delta′-dititanium nitride; r²SCAN; total spin moment per formula unit: 0.00 μB
perovskite cadmium metastannate; r²SCAN; magnetic moment: 0.00 μB per formula unit
intermetallic Ru2Co2Ni (space group I4mm, No. 107); r²SCAN (remark: doubtful; another spin order may be lower); net moment: 4.92 μB/formula unit
Ca5Sb3 (calcium antimonide) (space group P63/mcm, No. 193); r2SCAN+rVV10 (remark: the magnetic order is undecided); net moment: 0.94 μB/formula unit
intermetallic CsLiPt3Ga4 (space group P4/mmm, No. 123); GGA-PBE; magnetic moment per formula unit: 0.00 μB
Ca2Ir2Cd (space group Immm); r²SCAN (remark: the magnetic order is undecided); magnetic moment: 0.00 μB/formula unit
intermetallic Ti4WMn5 (space group P4/mmm, No. 123); LDA; total magnetic moment: 0.00 μB per formula unit
PtSnCO6 (space group P21, No. 4); r2SCAN+rVV10; net magnetic moment: 0.00 μB/formula unit